formula  symmetry  functional  product of resistivity and electron mean free path along the least favourable axis [×10⁻¹⁶ Ω m²]
Sc4RuPt2  R-3m  r2SCAN  15.2
tetragonal Co2 Y1 Zn9  I4$_{1}$/amd  r2SCAN  25.7
rhombohedral In1 Mg3 Pt3  R$\bar{3}$m  r2SCAN  13.1
rhombohedral Au2 Y4 Zn1  R$\bar{3}$m  r2SCAN  36.6